DFT results

1. Co2AlGe [P4/mmm]: DFT (r2SCAN) absorption of a small sphere in water (400 to 700 nm) 15 μm²/μm³, absorption of a small sphere in water (700 to 1350 nm) 10 μm²/μm³